With PBEsol, we obtain for monoclinic CdHgZn8Se6Te4 (C2, no. 5) a unit cell volume of 1024 Å³, a number of formula units Z of 2 and a volume per atom of 25.61 Å³.
With PBEsol, we obtain for orthorhombic cesium mercury sulfide Cs2Hg3S4 (Ibam, no. 72) a unit cell volume of 1036 Å³, a number of atoms in the cell of 36 and a volume per atom of 28.77 Å³.
With r2SCAN, we obtain for rhombohedral iron beryllium boride Fe4Be23B4 (R-3m, no. 166) a unit cell volume (hexagonal axes, 93 atoms) of 706.8 Å³.
With MACE-MPA-0 (machine-learned potential), we obtain for rhombohedral CoRu3GeSi3 (R3, no. 146) a unit cell volume (hexagonal axes) of 312.8 Å³ and a number of formula units Z of 3.
With HSE06, we obtain for monoclinic beryllium copper zirconium sulfide BeCu2ZrS4 (C2, no. 5) a unit cell volume (Z = 2) of 298.8 Å³.
Calculations on rhombohedral CuCrNI (R3m, no. 160) with rev-vdW-DF2 (remark: not the ground state) yield a unit cell volume (hexagonal axes) of 210.8 Å³ and a number of formula units Z of 3.
With HSE06+D3, we obtain for BeTe (P4/nmm) a unit cell volume of 86.72 Å³ and a number of atoms in the cell of 4.
With optPBE-vdW, we obtain for tetragonal Rb2MgCl2Br2 (I4/mmm, no. 139) a unit cell volume (Z = 2) of 436.5 Å³ and a volume per atom of 31.18 Å³.
Calculations on PtRuNi2Si2 (P4mm) with PET-OMat-S (machine-learned potential) yield a unit cell volume (6 atoms) of 75.55 Å³.
With HSE06, we obtain for ScAuAl (P-62c) a unit cell volume of 332.6 Å³ and a number of formula units Z of 6.
Calculations on Fe15GaGe4 (R-3m) with r2SCAN yield a unit cell volume (hexagonal axes) of 717.0 Å³ and a number of atoms in the cell of 60.
With PET-MAD-S 1.6 (machine-learned potential), we obtain for CaTi2Ir3 (P4/mmm) a unit cell volume of 100.3 Å³ and a number of atoms in the cell of 6.
Calculations on rhombohedral MgTi(BO3)2 (R-3, no. 148) with r2SCAN yield a unit cell volume (hexagonal axes) of 273.0 Å³, a number of formula units Z of 3 and a volume per atom of 9.100 Å³.
With MACE-MPA-0 (machine-learned potential), we obtain for rhombohedral magnesium cadmium zinc oxide Mg3CdZn3O7 (R3m, no. 160) a unit cell volume (hexagonal axes) of 542.4 Å³ and a number of atoms in the cell of 42.
With PBEsol, we obtain for tetragonal strontium platinum bismuth phosphide SrPt2BiP (I4mm, no. 107) a unit cell volume (Z = 2) of 216.4 Å³.
Calculations on tetragonal intermetallic RhPt (P4/nmm, no. 129) with MACE-MPA-0 (machine-learned potential) yield a unit cell volume (4 atoms) of 59.55 Å³.
With PET-MAD-S 1.6 (machine-learned potential), we obtain for monoclinic Au2ZnSnSe3S (Cm, no. 8) a unit cell volume (Z = 2) of 399.7 Å³.
With r2SCAN+D3, we obtain for rock-salt YSb (Fm-3m, no. 225) a unit cell volume (8 atoms) of 235.4 Å³ and a volume per atom of 29.42 Å³.
With PET-MAD-S 1.6 (machine-learned potential), we obtain for orthorhombic intermetallic Ba2GaBi2 (Cmc21, no. 36) a unit cell volume (20 atoms) of 805.0 Å³ and a volume per atom of 40.25 Å³.
With LDA, we obtain for monoclinic indium gallium aluminum phosphide In2Ga3AlP6 (C2, no. 5) a unit cell volume of 512.6 Å³, a number of formula units Z of 2 and a volume per atom of 21.36 Å³.
With mBEEF, we obtain for cubic intermetallic ScAgZnAl (F-43m, no. 216) a unit cell volume (16 atoms) of 271.7 Å³.
Calculations on HfNb3O8 (C2/m) with PBEsol yield a unit cell volume of 287.2 Å³ and a number of formula units Z of 2.
With r2SCAN, we obtain for rhombohedral rubidium sodium ruthenium oxide RbNaRu2O6 (R3, no. 146) a unit cell volume (hexagonal axes) of 489.3 Å³ and a number of formula units Z of 3.
Calculations on rhombohedral PbZnSeTe (R3m, no. 160) with PET-MAD-S 1.6 (machine-learned potential) yield a unit cell volume (hexagonal axes, Z = 3) of 405.7 Å³.
Calculations on trigonal indium aluminum nitride In3AlN4 (P3m1, no. 156) with PBE yield a unit cell volume (8 atoms) of 116.9 Å³ and a volume per atom of 14.61 Å³.
With HSE06, we obtain for tetragonal intermetallic La4Hf3 (I4/mmm, no. 139) a unit cell volume of 429.5 Å³ and a number of atoms in the cell of 14.
Calculations on monoclinic copper scandium aluminum oxide Cu2ScAlO4 (C2/m, no. 12) with r2SCAN yield a unit cell volume (80 atoms) of 900.0 Å³.
With MACE-MPA-0+D3(BJ) (machine-learned potential), we obtain for triclinic Si3GeN4O2 (P1, no. 1) a unit cell volume of 123.5 Å³ and a number of formula units Z of 1.
With PBEsol, we obtain for cubic SbO (Pm-3m, no. 221) a unit cell volume (Z = 3) of 98.65 Å³.
With LAK, we obtain for tetragonal SiTi (I-4m2, no. 119) a unit cell volume (Z = 2) of 64.82 Å³ and a volume per atom of 16.21 Å³.
With r2SCAN, we obtain for triclinic KBi(IO3)3(OH) (P-1, no. 2) a unit cell volume of 497.9 Å³ and a number of atoms in the cell of 32.
Calculations on tetragonal intermetallic Ni9Pt2Co (P4/mmm, no. 123) with MACE-MPA-0 (machine-learned potential) yield a unit cell volume of 141.8 Å³ and a number of atoms in the cell of 12.